Simulation summary

[r²SCAN] ordered Cs0.25Rb0.75F (Pm-3m): unit cell volume = 190.0 Å³, number of atoms in the cell = 8
[HSE06+D3] CuSe3Br (Pmna): unit cell volume (Z = 4) = 466.6 Å³
[r2SCAN+rVV10] LiNi2AgSc4 (R-3m): unit cell volume (hexagonal axes, 24 atoms) = 414.9 Å³, volume per atom = 17.29 Å³
[mBEEF] Mo2HfTaP4 (Pmm2): unit cell volume = 122.0 Å³, number of atoms in the cell = 8